Simulation summary

crystal  space group  method  result
V<sub>9</sub>Mo<sub>2</sub> intermetallic  C2/m, #12  PET-OMAD-S (machine-learned potential)  volume of the unit cell 293.6 Å³; number of formula units Z 2
Al5P3AsSb  R3m  HSE  volume of the unit cell (hexagonal axes) 677.7 Å³; number of formula units Z 3
HSF  P-4  r2SCAN+D4  volume of the unit cell (12 atoms) 158.6 Å³; volume per atom 13.22 Å³
Pd<sub>2</sub>PBr  P-4m2, #115  HSE  volume of the unit cell 80.60 Å³; number of formula units Z 1; volume per atom 20.15 Å³
ScAlCl6  R3  r2SCAN+D3(BJ)  volume of the unit cell (hexagonal axes) 570.2 Å³; number of atoms in the cell 24
Mg<sub>4</sub>Ir<sub>10</sub>CoNiB<sub>4</sub>  P4/m, #83  PET-OMat-S (machine-learned potential)  volume of the unit cell 258.1 Å³; number of atoms in the cell 20
ordered AlSe<sub>0.5</sub>S<sub>0.5</sub>  P3m1, #156  r2SCAN+D3(BJ)  volume of the unit cell 371.6 Å³; number of atoms in the cell 16; volume per atom 23.23 Å³
Ga<sub>2</sub>NAs  P3m1, #156  PET-MAD-S 1.6 (machine-learned potential)  volume of the unit cell 66.79 Å³; number of atoms in the cell 4; volume per atom 16.70 Å³
BaB2C5  Pm  r²SCAN  volume of the unit cell 214.9 Å³; number of formula units Z 2; volume per atom 13.43 Å³
Co<sub>2</sub>PtPd intermetallic  Pmmm, #47  GGA-PBEsol  volume of the unit cell (Z = 1) 51.16 Å³
Sc2AgAuSn2S8  Imm2  TPSSh  volume of the unit cell (Z = 2) 622.8 Å³
sodium phosphide Na<sub>3</sub>P  Fm-3m, #225  r²SCAN  volume of the unit cell 332.8 Å³; number of formula units Z 4
sodium calcium tantalum phosphide Na<sub>5</sub>CaTaP<sub>4</sub>  Cc, #9  r²SCAN  volume of the unit cell (44 atoms) 1057 Å³
Ru<sub>2</sub>W<sub>3</sub>C<sub>2</sub>N<sub>3</sub>  P-6m2, #187  MACE-MPA-0 (machine-learned potential)  volume of the unit cell (Z = 1) 98.81 Å³; volume per atom 9.881 Å³
BiSeI  Pnma, #62  HSE  volume of the unit cell 422.8 Å³; number of atoms in the cell 12
Hf3PdSb7  Pnma  r²SCAN  volume of the unit cell 1020 Å³; number of formula units Z 4
Mg<sub>2</sub>CdTeSe<sub>2</sub>  Cmc2<sub>1</sub>, #36  HSEsol  volume of the unit cell (24 atoms) 685.2 Å³; volume per atom 28.55 Å³
CsICl<sub>2</sub>  P6<sub>3</sub>/mmc, #194  HSE  volume of the unit cell (Z = 2) 435.4 Å³
lithium copper rhodium oxide Li<sub>2</sub>CuRhO<sub>4</sub>  P2/m, #10  r2SCAN+U  volume of the unit cell 74.40 Å³; number of atoms in the cell 8
L12 NbRu<sub>3</sub>  Pm-3m, #221  RPBE  volume of the unit cell (4 atoms) 60.05 Å³
wurtzite CdS  -  GGA-PBEsol  volume of the unit cell (Z = 2) 99.27 Å³; volume per atom 24.82 Å³
ZrHTeBr  R3m, #160  r2SCAN+rVV10  volume of the unit cell (hexagonal axes, 12 atoms) 254.4 Å³
tungsten niobium carbide WNbC<sub>2</sub>  R-3m, #166  PET-OMat-S (machine-learned potential)  volume of the unit cell (hexagonal axes, 12 atoms) 131.4 Å³
strontium gallium germanide Sr<sub>5</sub>Ga<sub>2</sub>Ge  I4/mcm, #140  r²SCAN  volume of the unit cell 1090 Å³; number of atoms in the cell 32